When ω-titanium (at 600 K) is calculated with r²SCAN (remark: metallic, and in good metals electrons carry most of the heat; by r2SCAN, their part is 13 W/(m K) at 300 K; the lattice part leaves out scattering by electrons, so may be too high), the lattice component of thermal conductivity (κl) is 8.9 W m⁻¹ K⁻¹, the κL (isotopically pure) is 9.3 W m⁻¹ K⁻¹, the phonon thermal conductivity for a grain size of 100 nm is 7.4 W m⁻¹ K⁻¹, the thermal diffusivity due to phonons is 3.7 mm²/s, the volumetric specific heat at constant volume is 2.39 MJ/(m³ K) and the heat-capacity-weighted anharmonic phonon linewidth as a percentage of frequency is 2.3.

When C18H20N4O8 (P-1) is calculated with r²SCAN+rVV10, the single-crystal elastic constant C45 is -2.6 GPa, the single-crystal elastic constant C46 is -1.4 GPa and the single-crystal elastic constant C56 is 4.5 GPa.

When YBiCu2O2S2 (P4mm) is calculated with r²SCAN shifted to the HSE06 gap, the calculated E_onset − Eg is 0.09 eV, the E_onset (direct absorption, α = 10/μm) is 2.90 eV, the 589 nm absorption coefficient due to k-conserving transitions is 2.4 per μm and the photovoltaic efficiency limit of a 0.5 μm film from direct optical transitions is 23.3 %.

When hexagonal ZnS (10-10) [4H polytype] covered by orthorhombic Y3TaO7 (110) is calculated with r²SCAN+rVV10 with HSE06 band edges, the valence band discontinuity ΔEv (positive if higher in Y3TaO7) is -1.40 eV and the conduction band discontinuity ΔEc (positive if higher in Y3TaO7) is 0.224 eV.

We ran r²SCAN on Sr2MgCu (Amm2) and found that its energy above the hull (EAH) is 111 meV/atom, its cohesive energy (E_coh) is 2.27 eV per atom and its crystallographic density Dx is 3.22 g cm⁻³.

We ran r²SCAN+U on the (110) facet of rock-salt manganous oxide (terminated by MnO over MnO, from the bulk band edges) and found that its conduction band minimum below the vacuum level is 2.43 eV.

When Tl2MnUTe4 (P2/m) is calculated with r²SCAN+rVV10, the saturation magnetic polarisation Js is 0.31 T and the spin polarization P at the Fermi energy is 100 %.

We ran PET-OMat-S (machine-learned potential) on InAl3P2Sb2 (R3m) (+1.5% biaxial strain in the (0001) plane) and found that its wavenumber of the lowest-lying optical phonon at the Brillouin zone centre (negative if imaginary) is 41.40 1/cm.

We ran r²SCAN on Ba2Ag4ZnGa3 (P-4m2) and found that its interband part of Im ε(ω) at a photon energy of 3 eV is 5.4 and its interband part of Im ε(ω) at a photon energy of 5 eV is 4.9.

When La2NiCu (Amm2) (on the lattice of La2PdCu) is calculated with MS1, the calculated band gap is 0.00 eV.

We ran r²SCAN+rVV10 on NiPdTaTe3 (P2_1/m) and found that its shear modulus G is 17.7 GPa, its Young's modulus of elasticity is 45.6 GPa, its Poisson's ratio (μ) is 0.29, its crystallographic density Dx is 8.47 g cm⁻³, its bulk modulus (K) is 29.5 GPa and its universal elastic anisotropy index is 3.2.

When glassy As23Si16Sb12Te44.1Se4.9 is calculated with HSE (remark: a learned potential made the glass), the calculated band gap Eg excluding band-tail states is 1.616 eV.

When TiSnO4 (Cmmm) is calculated with r²SCAN shifted to the HSE06 gap, the n∞ is 2.16, the high-frequency relative permittivity is 4.67, the refractive index at 589 nm is 2.23, the long-wavelength birefringence is 0.192, the birefringence at 589 nm is 0.209 and the Abbe value is 23.

When CuAgCdGeSe2Te2 (P1) is calculated with r²SCAN, the lattice constant a is 6.088 angstrom, the unit-cell edge length b is 6.107 angstrom, the c is 7.234 angstrom, the crystallographic density Dx is 5.830 g cm⁻³, the mean nearest-neighbour distance is 2.512 angstrom and the minimum first-shell distance around Ag is 2.623 angstrom.

When Pmc21 ScAlN2(100) [wurtzite (11-20)] on I41/amd TiO2(101) is calculated with r²SCAN+rVV10, the work of separation is 1.45 J/m2, the minimum atom–atom distance between film and substrate is 1.79 angstrom and the dipole potential step across the interface is -1.85 eV.

We ran r²SCAN+rVV10 on BaMg6Bi4 (I4/mmm) and found that its mean Bader charge on barium atoms is 1.27 e, its mean Bader charge on magnesium atoms is 1.42 e and its mean Bader charge on bismuth atoms is -2.45 e.

When L12 TmTl3 is calculated with r²SCAN, the ρ(300 K) is 17.0 μΩ cm.

We ran GGA-PBEsol on CuAu (Pmma) and found that its wavenumber of the lowest-lying optical phonon at the Brillouin zone centre (negative if imaginary) is 46.50 1/cm.

When AgBi2F8 (C2/m) is calculated with r²SCAN, the energy separation to the next valence band of the same spin is 0.01 eV.

When C8H12FeN2O4S (Pmc21) is calculated with r²SCAN+rVV10, the B0 is 37 GPa.

When La3Ni4Si2 (C2/m) is calculated with r²SCAN, the shortest Ni–Si distance is 2.29 angstrom and the shortest La–Ni distance is 2.86 angstrom.

We ran r²SCAN on VNi6Rh2 (C2/m) and found that its average volume per atom is 11.5 Å3/atom.

When Sn3W(PO4)6 (R3) is calculated with r²SCAN, the static dielectric constant is 7.6.

When Sr5Ca6 (Immm) is calculated with r²SCAN, the ρλ figure of merit along the worst transport axis is 59.9 ×10⁻¹⁶ Ω m² and the current spin polarization is 17 %.